Calculated properties

When a (0 1 0) slab of TbNbO4 (terbium orthoniobate) (space group C2/c) (outermost layer 2 O, subsurface Tb, from the bulk band edges) is calculated with HSE06 (remark: 4f levels left out), the surface ionization potential (IP) is 8.40 eV.
When Pb2Cu(BO3)2 (space group P2_1/c) is calculated with r2SCAN+U, the main component Vzz of the EFG tensor at B is 2.63 ×10²¹ V/m², the ηQ(B) is 0.10, the magnitude of CQ(B) is 2.59 MHz and the B NQR frequency ν_NQR (highest line) is 1.30 MHz.
When YIrGe (space group P4/nmm) is calculated with r2SCAN, the calculated band gap is 0.00 eV.
When PdNi2CoIn2 (space group Cmmm) is calculated with vdW-DF-C09 (remark: doubtful: it includes the strain energy of another functional's geometry), the ΔEf is 0.23 eV/atom.
We ran r2SCAN on Fe2Rh3Pt2 (space group C2/m) (remark: not the ground state) and found that its average distance from the Fe site to its 12 nearest neighbors is 2.701 Å.
We ran r2SCAN+rVV10 shifted to the HSE06 gap on AsPSe3 (space group Ima2) and found that its calculated E_onset − Eg is 0.30 eV, its photon energy hν at the 10 per micron onset of direct absorption is 2.65 eV, its direct-transition absorption coefficient α(589 nm) is 0.00 per μm and its ideal solar cell efficiency for a 0.5 μm thick absorber with direct absorption only is 14.6 %.
When CsGe3TaO9 (space group P-6c2) is calculated with r2SCAN, the main component Vzz of the EFG tensor at Cs is 8.82 ×10²¹ V/m², the ηQ(Cs) is 0.00, the magnitude of CQ(Cs) is 0.732 MHz, the Cs NQR frequency ν_NQR (highest line) is 0.157 MHz, the main component Vzz of the EFG tensor at Ge is 5.51 ×10²¹ V/m² and the ηQ(Ge) is 0.24.
When chalcopyrite-type zinc silicon diphosphide is calculated with r2SCAN, the minimum swap energy ΔE_swap over pairs of unlike atoms is 1.35 eV.